r²SCAN+rVV10 gives P2OSF4 (P21/m) a crystal density of 2.34 g/cc, an energy relative to the most stable decomposition products of 86 meV per atom and an energy of cohesion of 4.13 eV per atom.
PBE gives C14 Laves phase Re₂Y a crystal density of 13.61 g/cc, an energy relative to the most stable decomposition products of -167 meV per atom, an energy of cohesion of 6.83 eV per atom and a total density of states (TDOS) at EF of 0.81 per eV per atom.